Computed values

With r2SCAN, we obtain for YPd2Al5 (No. 71) a real part of the dielectric function at 633 nm of 2.2 and an imaginary part of the dielectric function at 633 nm of 25.
With r2SCAN, we obtain for Zr4IrC2 (No. 63) a real part of the dielectric function at 633 nm of 0.71 and an imaginary part of the dielectric function at 633 nm of 15.
Calculations on SrYAl (Cmcm) with r2SCAN yield a real part of the dielectric function at 633 nm of -1.9 and an imaginary part of the dielectric function at 633 nm of 15.
Calculations on Sr2Pd4Sn3As (No. 115) with r2SCAN yield a real part of the dielectric function at 633 nm of -9.4 and an imaginary part of the dielectric function at 633 nm of 9.2.